DFT (r2SCAN) run on monoclinic Mg3Ag4Al2 (C2/m) finished: spectral reflectance R(λ) at 450 nm = 73 %, spectral reflectance R(λ) at 550 nm = 68 %, spectral reflectance R(λ) at 633 nm = 66 %, spectral reflectance R(λ) at 650 nm = 66 %
Stillinger-Weber (force field) run on tetragonal Hg3SeTe2 (I-4m2), -2.25% [100] uniaxial strain, lateral dimensions fixed finished: lowest optical phonon frequency at Γ (imaginary shown as negative) = 44.69 1/cm
DFT (r2SCAN) run on Mn2Ga3 (P4/m) finished: modulus of rigidity = 57.7 GPa, tensile modulus = 143 GPa, Poisson's ratio σ = 0.24, crystallographic density D_x = 7.35 g cm⁻³, bulk modulus (K) = 89.8 GPa, A^U = 0.16
HISS run on CaI2, Br_I in a sheet, substituted fraction x = 1/24 finished: electron affinity (EA) = 2.28 eV
OFR2 run on Ni3Ga (I4/mmm) finished: ΔH_f = -0.28 eV/atom
r2SCAN+rVV10 run on monoclinic Tl2SrNpS4 (P2/m) finished: size of the spin moment per neptunium atom with spin-orbit interaction included = 2.79 μ_B
DFT (r2SCAN) run on hexagonal Na8SnO6 (P63cm) finished: κ_lat along the a axis at 300 K from the phonon Boltzmann equation in r2SCAN = 3.16 W/(m K), r2SCAN lattice thermal conductivity κ_L in the b direction at 300 K from the phonon Boltzmann equation = 3.16 W/(m K), lattice thermal conductivity along [001] at 300 K obtained by solving the BTE with r2SCAN force constants = 3.11 W/(m K), Λ at κ_cum/κ_L = 0.5 (r2SCAN phonon BTE, 300 K) = 35.6 nm, average lattice thermal conductivity κ_L at 300 K without isotope scattering (Boltzmann transport equation, r2SCAN) = 3.17 W/(m K), Γ_4ph/Γ_total of heat-carrying phonons at 300 K (r2SCAN, BTE) = 6.3 %
DFT (r2SCAN) run on cubic NbW3 (Fm-3m) finished: crystallographic density D_x = 16.40 g cm⁻³, energy relative to the most stable decomposition products = -7 meV/atom, cohesion energy = 7.65 eV/atom, N(E_F) = 0.42 per eV per atom
r2SCAN with HSE06 band edges run on hexagonal AgCuAl2O4 (P-6m2), Ag_Cu, Δμ at the growth limit of lowest defect ΔH_f finished: E_form at the VBM (q = 0) = 0.21 eV
hybrid DFT (HSE06) run on tetragonal BaInGa3 (I-4m2) (remark: without LO-TO splitting) finished: highest-frequency Γ mode without LO–TO splitting = 208 1/cm
DFT (r2SCAN) run on monoclinic Dy3Sc2S7 (C2/m) finished: unscreened Drude plasma frequency ħω_p = 2.05 eV, minimum Drude plasma frequency over polarization directions = 0.74 eV, first (lowest) plasmon energy = 1.17 eV, threshold photon energy ħω_ib for interband absorption = 0.73 eV, transparency window width above the plasmon energy = 0.00 eV, opaque-surface solar absorptance α_sol = 76 %
DFT (r2SCAN) run on monoclinic Cs2U2O7 (C2/m) finished: ratio of bulk modulus to shear modulus = 2.53, longitudinal elastic wave velocity (v_l) = 3.57 km s⁻¹, transverse speed of sound = 1.82 km s⁻¹, mean sound velocity v_m = 2.03 km s⁻¹, Debye temperature θ_D = 224 K, minimum phonon thermal conductivity = 0.55 W/(m K)
DFT (LDA) run on Cu2MgSiSe2Te2 (C2) finished: calculated E_g = 0.67 eV
DFT (r2SCAN) run on PIO4 (C2/c) finished: minimum P–O interatomic distance = 1.54 angstrom, minimum I–O interatomic distance = 2.13 angstrom
r2SCAN+rVV10 run on orthorhombic CeSI (Pbca), at 600 kelvin finished: 3rd-order/2nd-order force ratio in percent for thermal displacements with classical statistics = 25, % of heat-carrying phonon scattering from 4ph processes = 11, percentage contribution of tunneling to thermal conductivity = 27
DFT (r2SCAN) run on zinc-blende ZnTe finished: fixed-lattice dE_CBM/dT at 300 K = -0.18 meV/K, zero-point shift ΔE_CBM excluding lattice expansion = -16 meV, CB edge energy shift ΔE_c at 300 K excluding lattice expansion = -62 meV
r2SCAN+rVV10 run on Ga (010) on a Si-terminated La2SiO5 (010) substrate finished: equilibrium interface separation d_eq = 1.66 angstrom
DFT (r2SCAN) run on monoclinic SrB2O4 (P21/c), at 300 kelvin finished: phonon thermal conductivity (κ_ph) = 7.8 W/(m K), κ_lat without phonon-isotope scattering = 7.9 W/(m K), phonon thermal conductivity for a grain size of 100 nm = 5.4 W/(m K), lattice contribution to the thermal diffusivity = 3.4 mm²/s, constant-volume heat capacity = 2.31 MJ/(m³ K), heat-capacity-weighted mean anharmonic linewidth relative to frequency (%) = 1.0
DFT (r2SCAN) run on tetragonal BaSrAg2Te2F2 (P4mm) finished: density of states effective mass for electrons = 0.28 mₑ, electron effective density of states (Nc) at 300 K = 3.8e+18 cm⁻³, energy difference between the first and second conduction bands = 0.58 eV, m_h* = 0.70 mₑ, valence-band density-of-states effective mass = 2.8 mₑ, effective density of states in the valence band at 300 K = 1.2e+20 cm⁻³
r2SCAN+rVV10 run on monoclinic BiAsSe (C2/m), (001) slab, Se termination above Bi finished: outward relaxation of surface Se atoms relative to the slab center = 0.02 angstrom
r2SCAN+rVV10 with HSE06 band edges run on trigonal MgCdTe2 (P3m1), N_Te, Wyck. 1b, frac. coords. 1/3 2/3 0.12 finished: (0/1−) defect level above the top of the valence band = 0.15 eV, (0/1−) defect level below the bottom of the conduction band = 2.07 eV
TPSS run on monoclinic Ti3VMo2Ru2N4 (C2) finished: DOS near E_F (about ±0.4 eV) = 0.640 states/eV per atom
DFT (r2SCAN) run on Ni6Pt5 (P1) finished: crystallographic density D_x = 15.39 g cm⁻³, energy relative to the most stable decomposition products = 31 meV/atom, cohesion energy = 5.21 eV/atom, N(E_F) = 0.73 per eV per atom
HSE06 with spin–orbit coupling run on monoclinic Pd3Bi2Se2 (C2/m) finished: smallest principal value of intrinsic σ/τ at 300 K = 130 ×10¹⁸ per Ω m s, smallest principal value of intrinsic σ/τ at 600 K = 130 ×10¹⁸ per Ω m s, smallest principal value of intrinsic σ/τ at 900 K = 130 ×10¹⁸ per Ω m s
r2SCAN+U run on monoclinic MgZnV2O6 (Cm) finished: magnetic moment = 0.20 μB/atom
r2SCAN+U run on orthorhombic BiMn2O2(PO4) (Pnma) finished: modulus of rigidity = 37.2 GPa, tensile modulus = 98.4 GPa, Poisson's ratio σ = 0.32, crystallographic density D_x = 5.61 g cm⁻³, bulk modulus (K) = 87.9 GPa, A^U = 0.86
r2SCAN+rVV10 with HSE06 band edges run on orthorhombic InGaAlSb3 (Imm2), Mg_Ga, Δμ at the growth limit of lowest defect ΔH_f finished: E_form at the VBM (q = 0) = 0.70 eV, E_form at the VBM (q = -1) = 0.72 eV
DFT (r2SCAN) run on monoclinic InGaO2 (P21/m) finished: crystallographic density D_x = 6.36 g cm⁻³, energy relative to the most stable decomposition products = 38 meV/atom, cohesion energy = 4.38 eV/atom, N(E_F) = 0.08 per eV per atom
DFT (PBEsol) run on orthorhombic Nb4VW3 (Cmmm) finished: cell volume per atom = 16.1 Å³/atom
hybrid DFT (HSE06) run on α-NbO2 finished: bulk elastic modulus = 242 GPa; vs lab value: bulk modulus = 235 GPa
DFT (r2SCAN) run on L21 Ru2MnGa finished: maximum spin moment within an atomic sphere = 3.02 μ_B
r2SCAN+rVV10 run on monoclinic ZrSCl3 (P2/c) finished: S–S nearest-neighbor distance = 2.06 angstrom, minimum Zr–Cl interatomic distance = 2.34 angstrom